cubic Cd$_3$Pb [Pm$\bar{3}$m] | r2SCAN meta-GGA | conventional cell volume (4 atoms) 98.32 Å³
CsRbFe2O4 [I-4] | r2SCAN meta-GGA | conventional cell volume (16 atoms) 281.8 Å³
rhombohedral Ba$_5$Se$_3$Cl$_4$ [R$\bar{3}$m] | r2SCAN+rVV10 | conventional cell volume (hexagonal axes) 1228 Å³ | number of atoms in the cell 36
full-Heusler Ni$_2$NbGa | PBE+D3 | conventional cell volume 207.5 Å³ | number of formula units Z 4
rhombohedral CuInSn [R$\bar{3}$m] | r2SCAN+D3(BJ)-ATM | conventional cell volume (hexagonal axes, Z = 6) 379.3 Å³ | volume per atom 21.07 Å³
Fe2Co7Pt3 [Cm] | SevenNet-0 (machine-learned potential) | conventional cell volume 294.5 Å³ | number of formula units Z 2
monoclinic Rb$_2$Cu$_2$Cl$_3$Br$_3$ [Cm] | DFT-LDA (remark: doubtful) | conventional cell volume 463.7 Å³ | number of formula units Z 2 | volume per atom 23.19 Å³
orthorhombic W$_2$MoSi$_6$ [Fmmm] | DFT (PBEsol) | conventional cell volume (Z = 4) 479.5 Å³
monoclinic La$_2$CoIrO$_6$ [P2$_1$/c] | r2SCAN+U | conventional cell volume 251.6 Å³ | number of atoms in the cell 20
orthorhombic TiTaNi [Fmmm] | DFT (PBEsol) | conventional cell volume (24 atoms) 353.9 Å³
chalcopyrite CaGeN$_2$ | HSE06+D3 | conventional cell volume (Z = 4) 202.4 Å³ | volume per atom 12.65 Å³
AgTaO3 [R-3c] | MACE-MPA-0 (machine-learned potential) | conventional cell volume (hexagonal axes) 375.2 Å³ | number of formula units Z 6